Computed values

Cd2MnI5Cl in Cm
functional: optB86b-vdW
remark: another spin order may be lower
M_tot: 5.00 μB per formula unit

chalcopyrite ZnSiN2
functional: r²SCANh
magnetic moment: 0.00 μB per formula unit

NaGaTe2 in No. 156
functional: r²SCAN+rVV10
total magnetic moment per formula unit: 0.00 μ_B

RaInAlSe4 in No. 125
functional: r²SCAN+rVV10
total magnetic moment per formula unit: 0.00 μB

MnFe2Co3 in No. 123
functional: r²SCAN
net magnetic moment: 14.00 μB per formula unit

ZrGeSi in No. 141
functional: r²SCAN
total magnetic moment per formula unit: 0.00 μB

PtNi5 in No. 10
functional: TPSS
remark: another spin order may be lower
total spin moment: 3.67 μB/formula unit

CsRb2As in No. 164
functional: r²SCAN+rVV10
magnetic moment per formula unit: 0.00 μB

Pb2Pr4Cl3 in No. 164
functional: rev-vdW-DF2
remark: 4f moments left out
magnetic moment per formula unit: 0.00 μB

NaBa4Sb3O in I4/mcm
functional: r²SCAN+rVV10
magnetic moment: 0.00 μB/formula unit

orthorhombic NaOH
functional: GGA-PBE
net magnetic moment: 0.00 μB per formula unit

CrHfF6 in I4/mmm
functional: N12
remark: other calculations of this phase find no net moment
total spin moment: 4.0 μB/formula unit

CdSbAs in No. 24
functional: HSE06+D3
total spin moment per formula unit: 0.00 μB

KCu3O4 in No. 123
functional: r²SCAN+U
M_tot: 0.00 μB per formula unit

ZrTa2MoS8 in No. 25
functional: vdW-DF-C09
remark: doubtful: a missing or small moment may come from starting with too little spin, or none
total magnetic moment: 0.00 μB per formula unit

Pr2Ti3O9 in No. 5
functional: r²SCAN
remark: 4f moments left out
net magnetic moment: 0.00 μB per formula unit

SrZr(PO4)2 in No. 2
functional: r²SCAN
total magnetic moment: 0.00 μB/formula unit

Ti2Cr2Ni4Si7 in No. 139
functional: GGA-PBE
total magnetic moment: 0.00 μB per formula unit

gunningite (ZnSO4·H2O)
functional: r²SCAN
total spin moment: 0.00 μB/formula unit

PbFCl-type CeOCl in No. 129
functional: PBEsol+U
magnetic moment: 1.00 μB per formula unit

Fe4Sb5Te3 in No. 1
functional: r²SCAN
total spin moment per formula unit: 0.06 μB

CdSiP2 in No. 122
functional: HSE
total magnetic moment per formula unit: 0.00 μB

BiSBr in No. 62
functional: rev-vdW-DF2
magnetic moment: 0.00 μB per formula unit

CoNi2Pt2 in No. 5
functional: GGA-PBEsol
remark: another spin order may be lower
magnetic moment: 3.73 μB/formula unit